## CdSiN<sub>2</sub> in I-42d
r2SCAN results
lowest zone-centre optic mode frequency (negative when imaginary): 127.1 cm-1
orientation-averaged linear thermal expansion coefficient α<sub>L</sub>(300 K): 3.840 ppm/K
Gruneisen gamma at 300 K: 0.956
heat capacity at 300 K under constant pressure: 66.16 J/(mol K)
entropy (298.15 K): 65.88 J/(mol K)